Simulation summary

crystal; space group; theory; result
Ca2SrTe3; P-3m1, No. 164; PET-OMAD-S (machine-learned potential); "lowest optical-branch frequency at the BZ center (negative for an imaginary mode) 68.22 cm^-1; direction-averaged CLTE at 300 K 18.07 10⁻⁶/K; CTE perpendicular to c at 300 K 14.70 10⁻⁶/K; CTE ∥ c at 300 K 24.80 10⁻⁶/K; Grüneisen parameter at 300 K 1.547; Cp at 300 K 149.16 J/(mol K)"
BaInP; Pnma, No. 62; r2SCAN+rVV10; "heat capacity Cv at 50 K 32.1 J/(mol K); heat capacity Cv at 100 K 54.6 J/(mol K); heat capacity Cv at 200 K 68.1 J/(mol K); heat capacity Cv at 298 K 71.7 J/(mol K); heat capacity Cv at 600 K 74.1 J/(mol K); heat capacity Cv at 1000 K 74.4 J/(mol K)"
MgMoN2; P63/mmc, No. 194; r2SCAN meta-GGA; "vib. entropy (50 K) 0.8 J/(mol K); vib. entropy (100 K) 5.6 J/(mol K); vib. entropy (200 K) 26.0 J/(mol K); vib. entropy (298 K) 48.8 J/(mol K); vib. entropy (600 K) 104.4 J/(mol K); vib. entropy (1000 K) 152.0 J/(mol K)"
NbRu; P4/mmm; r2SCAN meta-GGA; "E_above_hull 80 meV per atom; cohesive energy (E_coh) 6.59 eV atom⁻¹; density of states at the Fermi level 1.12 per eV per atom; γ_bare 5.26 mJ/(mol K²); volumetric mass density 10.21 g/cm^3"
CuRh2RuZr8; I4/mmm, No. 139; PBEsol+DMFT; Sommerfeld coefficient γ 19.85 mJ/(mol K²)
Fe3O15Sr5W2; I4/m, No. 87; r2SCAN+U; "E_above_hull 8 meV per atom; density of states at the Fermi level 0.11 per eV per atom; γ_bare 6.8 mJ/(mol K²); volumetric mass density 6.50 g/cm^3; N(EF) including spin-orbit coupling 0.11 per eV per atom"
BBeGaO4; R-3, No. 148; r2SCAN, quasi-harmonic to first order, at constant pressure, with the electrons' part, if any; r2SCAN isobaric heat capacity at 300 K 101.5 J/(mol K)
AgAu2Ba8Ir; P2/m, No. 10; r2SCAN meta-GGA; "E_above_hull 8 meV per atom; cohesive energy (E_coh) 3.16 eV atom⁻¹; density of states at the Fermi level 0.61 per eV per atom; γ_bare 17.3 mJ/(mol K²); volumetric mass density 5.21 g/cm^3; SOC-corrected formation energy -0.383 eV atom⁻¹"
CsH2O4P; P21, No. 4; r2SCAN meta-GGA; "heat capacity Cv at 50 K 44.0 J/(mol K); heat capacity Cv at 100 K 64.8 J/(mol K); heat capacity Cv at 200 K 90.4 J/(mol K); heat capacity Cv at 298 K 112.0 J/(mol K); heat capacity Cv at 600 K 152.8 J/(mol K); heat capacity Cv at 1000 K 174.4 J/(mol K)"
GeLaNi2Sb; P4/nmm, No. 129; r2SCAN meta-GGA; "E_above_hull 8 meV per atom; cohesive energy (E_coh) 4.69 eV atom⁻¹; density of states at the Fermi level 0.45 per eV per atom; γ_bare 5.30 mJ/(mol K²); volumetric mass density 8.06 g/cm^3; SOC-corrected formation energy -0.761 eV atom⁻¹"
MgRu6Sc5; Immm, No. 71; r2SCAN meta-GGA; "E_above_hull 60 meV per atom; cohesive energy (E_coh) 5.40 eV atom⁻¹; density of states at the Fermi level 0.97 per eV per atom; γ_bare 27.4 mJ/(mol K²); volumetric mass density 7.37 g/cm^3"
Al8Au5La2Si2; Cmmm, No. 65; r2SCAN meta-GGA; "E_above_hull 1 meV per atom; cohesive energy (E_coh) 4.38 eV atom⁻¹; density of states at the Fermi level 0.35 per eV per atom; γ_bare 14.1 mJ/(mol K²); volumetric mass density 7.69 g/cm^3; SOC-corrected formation energy -0.705 eV atom⁻¹"